{"formula": "Bi2S2Te", "sg": "R-3m", "case": "isolated sheet, 2-layer-thick film", "xc": "rVV10", "surface IP [eV]": 6.20}
{"formula": "CsTa3O6(SeO3)2", "sg": "P-3m1", "xc": "HSE06+D3", "formation energy [eV per atom]": -2.19}
{"formula": "CrCu3", "sg": "Pm-3m", "xc": "DFT (PBEsol)", "remark": "not the ground state", "largest on-site spin moment [μ_B]": 0.000}
{"formula": "Sc8Ag2Zn", "sg": "C2/m", "xc": "r2SCAN meta-GGA", "reflectivity (450 nm) [%]": 46, "reflectivity (550 nm) [%]": 48, "reflectivity (633 nm) [%]": 52, "reflectivity (650 nm) [%]": 53}
{"formula": "Y2C3", "sg": "I-43d", "case": "(110) surface, ending in 2 C over C", "xc": "r2SCAN meta-GGA", "work function Φ [eV]": 3.69}
{"formula": "VP2O7", "sg": "P2_1/c", "xc": "r2SCAN meta-GGA", "ρ [g/cm³]": 2.55, "decomposition energy ΔE_d (compound minus competing phases) [meV atom⁻¹]": 8, "cohesive energy per atom [eV per atom]": 5.54}
{"formula": "YScMg6", "sg": "P4/mmm", "xc": "r2SCAN meta-GGA", "unscreened Drude plasma energy [eV]": 4.47, "lowest principal unscreened plasma frequency [eV]": 4.36, "lowest plasmon frequency [eV]": 11.29, "LSPR quality factor −ε′/ε″ (λ = 633 nm)": 0.32, "absorptance averaged over the solar spectrum in the opaque limit [%]": 38, "visible light transmission (VLT) through a 10 nm film [%]": 27}
{"formula": "In7GaBi4", "sg": "C2/m", "xc": "r2SCAN+rVV10", "DOS at E_F with SOC [per eV per atom]": 0.45}
{"formula": "RuIr4Co3(110) slab", "sg": "P4/mmm", "case": "7.5-Å-thick slab", "xc": "r2SCAN+rVV10", "remark": "doubtful", "total magnetic moment per atom [μB/atom]": 0.96}
{"formula": "NiPdSi(11-21) slab", "sg": "P-62m", "case": "top layer NiSi, then Pd and, on the other side, top layer 2 Si, then 2 Pd", "xc": "r2SCAN meta-GGA", "average surface energy of the two slab faces [J/m2]": 1.72, "mean tensile surface stress averaged over in-plane directions [N/m]": 2.5}
{"formula": "SrMnHf2N4", "sg": "Cmcm", "xc": "r2SCAN meta-GGA", "formation energy [eV per atom]": -1.47}
{"formula": "Ba2Ru3O10", "sg": "C2/m", "xc": "r2SCAN+DMFT at 600 K", "resistivity change with the assumed scattering rate scaled by 0.1 [%]": 31, "paramagnetic-state electron thermal conductivity at 600 K from dynamical mean-field theory [W/(m K)]": 4.8}